Calculated properties

| crystal | space group | case | method | work function [eV] |
|---|---|---|---|---|
| tetragonal Ti15TaO32(100) surface | P-4m2, No. 115 | Ti4O8 termination above Ti4O8 and Ti3TaO8 | r2SCAN+U | 4.1 |
| tetragonal NdCu4Al8(101) surface | I4/mmm, No. 139 | half a plane of Al termination above Al and Cu2Al2 | DFT-r2SCAN | 4.3 |
| trigonal LiHf3Se6(0001) surface | P-31m, No. 162 | - | r2SCAN+rVV10 | 3.5 |
| Ca3MgIn | Cmcm | (001) surface, ending in Ca3MgIn over Ca3MgIn | DFT-r2SCAN | 3.1 |